Computed values

Q: What does r2SCAN meta-GGA give for AgAl5 intermetallic [P4/mmm, no. 123]?
A: The mean Bader charge (Ag) is -0.76 e and the mean Bader charge (Al) is 0.15 e.

Task: estimate the r2SCAN+rVV10 result for Ca3SnBr8 [R-3m].
Answer: mean Bader charge (Ca) 1.56 e, mean Bader charge (Sn) 1.19 e and mean Bader charge (Br) -0.73 e

Task: estimate the r2SCAN meta-GGA result for YCoH4 (yttrium cobalt hydride) [Cmcm, no. 63].
Answer: mean Bader charge (Y) 1.93 e, mean Bader charge (Co) 0.23 e and mean Bader charge (H) -0.54 e

Task: estimate the r2SCAN+rVV10 result for Cs2Pb3S4 (cesium lead sulfide) [C2/c, no. 15].
Answer: mean Bader charge (Cs) 0.80 e, mean Bader charge (Pb) 0.91 e and mean Bader charge (S) -1.08 e

Task: estimate the r2SCAN meta-GGA result for ErMoO4F [P21/c, no. 14].
Answer: mean Bader charge (Er) 2.33 e, mean Bader charge (Mo) 2.78 e, mean Bader charge (O) -1.08 e and mean Bader charge (F) -0.80 e

Q: What does r2SCAN meta-GGA give for Ca2Pd5As2 [P4/mmm]?
A: The mean Bader charge (Ca) is 1.41 e, the mean Bader charge (Pd) is -0.46 e and the mean Bader charge (As) is -0.27 e.

Q: What does r2SCAN meta-GGA give for BaCm2O4 [Pnma]?
A: The mean Bader charge (Ba) is 1.51 e, the mean Bader charge (Cm) is 2.04 e and the mean Bader charge (O) is -1.40 e.

Q: What does r2SCAN meta-GGA give for NaH3Se2O6 [P21/c, no. 14]?
A: The mean Bader charge (Na) is 0.90 e, the mean Bader charge (H) is 0.65 e, the mean Bader charge (Se) is 2.09 e and the mean Bader charge (O) is -1.17 e.

Task: estimate the r2SCAN+rVV10 result for KSb (potassium antimonide) [P21/c, no. 14].
Answer: mean Bader charge (K) 0.76 e and mean Bader charge (Sb) -0.76 e

Q: What does r2SCAN meta-GGA give for Rb2RuO2F4 [C2/m, no. 12]?
A: The mean Bader charge (Rb) is 0.92 e, the mean Bader charge (Ru) is 2.39 e, the mean Bader charge (O) is -0.72 e and the mean Bader charge (F) is -0.69 e.

Task: estimate the r2SCAN meta-GGA result for VWCo6 intermetallic [P-6m2, no. 187].
Answer: mean Bader charge (V) 1.15 e, mean Bader charge (W) 0.72 e and mean Bader charge (Co) -0.31 e

Q: What does r2SCAN meta-GGA give for Ca2Pt6Sb [C2/m]?
A: The mean Bader charge (Ca) is 1.44 e, the mean Bader charge (Pt) is -0.60 e and the mean Bader charge (Sb) is 0.72 e.

Task: estimate the r2SCAN+rVV10 result for CuSc6I10 [P-1].
Answer: mean Bader charge (Cu) -2.54 e, mean Bader charge (Sc) 1.59 e and mean Bader charge (I) -0.70 e

Task: estimate the r2SCAN meta-GGA result for BaRu4B4 (barium ruthenium boride) [P42/n, no. 86].
Answer: mean Bader charge (Ba) 1.23 e, mean Bader charge (Ru) -0.08 e and mean Bader charge (B) -0.23 e

Q: What does r2SCAN+rVV10 give for Ca5LaTe6 (calcium lanthanum telluride) [C2/m, no. 12]?
A: The mean Bader charge (Ca) is 1.45 e, the mean Bader charge (La) is 1.65 e and the mean Bader charge (Te) is -1.48 e.

Task: estimate the r2SCAN meta-GGA result for La2MnIr4Ga3 intermetallic [P-4m2, no. 115].
Answer: mean Bader charge (La) 1.66 e, mean Bader charge (Mn) 0.72 e, mean Bader charge (Ir) -1.31 e and mean Bader charge (Ga) 0.40 e

Q: What does r2SCAN meta-GGA give for MgAg2Ga [P63/mmc]?
A: The mean Bader charge (Mg) is 1.58 e, the mean Bader charge (Ag) is -0.84 e and the mean Bader charge (Ga) is 0.09 e.

Q: What does r2SCAN meta-GGA give for Pd8CuZn2 intermetallic [C2/m, no. 12]?
A: The mean Bader charge (Pd) is -0.17 e, the mean Bader charge (Cu) is 0.28 e and the mean Bader charge (Zn) is 0.55 e.

Q: What does r2SCAN+rVV10 give for InTe [R3m]?
A: The mean Bader charge (In) is 0.57 e and the mean Bader charge (Te) is -0.57 e.

Task: estimate the r2SCAN+rVV10 result for KMgCrTe3 (potassium magnesium chromium telluride) [P21/m, no. 11].
Answer: mean Bader charge (K) 0.81 e, mean Bader charge (Mg) 1.60 e, mean Bader charge (Cr) 1.02 e and mean Bader charge (Te) -1.14 e

Q: What does r2SCAN meta-GGA give for ordered In0.0625Ga0.875Al0.0625 [Amm2, no. 38]?
A: The mean Bader charge (In) is 0.13 e, the mean Bader charge (Ga) is -0.05 e and the mean Bader charge (Al) is 0.59 e.

Task: estimate the r2SCAN meta-GGA result for Ir2ZnSi (iridium zinc silicide) [Cmcm, no. 63].
Answer: mean Bader charge (Ir) -1.07 e, mean Bader charge (Zn) 0.62 e and mean Bader charge (Si) 1.51 e

Task: estimate the r2SCAN+U result for K2FeCl5·H2O [Pnma].
Answer: mean Bader charge (K) 0.88 e, mean Bader charge (Fe) 1.75 e, mean Bader charge (O) -1.25 e, mean Bader charge (H) 0.63 e and mean Bader charge (Cl) -0.70 e

Q: What does r2SCAN meta-GGA give for Ba4Ag2Ga intermetallic [R-3m, no. 166]?
A: The mean Bader charge (Ba) is 1.05 e, the mean Bader charge (Ag) is -1.39 e and the mean Bader charge (Ga) is -1.43 e.

Q: What does r2SCAN meta-GGA give for TbNiAl2 intermetallic [Cmcm, no. 63]?
A: The mean Bader charge (Tb) is 1.43 e, the mean Bader charge (Ni) is -3.11 e and the mean Bader charge (Al) is 0.84 e.

Task: estimate the r2SCAN meta-GGA result for RbPbO2 (rubidium lead oxide) [P-1, no. 2].
Answer: mean Bader charge (Rb) 0.84 e, mean Bader charge (Pb) 1.57 e and mean Bader charge (O) -1.20 e

Q: What does r2SCAN meta-GGA give for Ni2Pd6Pt intermetallic [C2/m, no. 12]?
A: The mean Bader charge (Ni) is 0.37 e, the mean Bader charge (Pd) is -0.08 e and the mean Bader charge (Pt) is -0.25 e.

Q: What does r2SCAN+rVV10 give for C18H8Ag3N3O3 [C2/c]?
A: The mean Bader charge (Ag) is 0.57 e, the mean Bader charge (C) is 0.05 e, the mean Bader charge (O) is -0.57 e and the mean Bader charge (N) is -0.58 e.

Task: estimate the r2SCAN meta-GGA result for Y2AlF9 (yttrium aluminum fluoride) [P-3m1, no. 164].
Answer: mean Bader charge (Y) 2.44 e, mean Bader charge (Al) 2.65 e and mean Bader charge (F) -0.84 e

Task: estimate the r2SCAN+U result for TlNp2F8 (thallium neptunium fluoride) [C2/m, no. 12].
Answer: mean Bader charge (Tl) 0.92 e, mean Bader charge (Np) 2.65 e and mean Bader charge (F) -0.78 e

Task: estimate the r2SCAN meta-GGA result for Ca3MgZn intermetallic [Pm-3m, no. 221].
Answer: mean Bader charge (Ca) 1.17 e, mean Bader charge (Mg) -1.45 e and mean Bader charge (Zn) -2.05 e

Q: What does r2SCAN meta-GGA give for NbNiRhGa intermetallic [I-4m2, no. 119]?
A: The mean Bader charge (Nb) is 1.24 e, the mean Bader charge (Ni) is -0.32 e, the mean Bader charge (Rh) is -1.01 e and the mean Bader charge (Ga) is 0.09 e.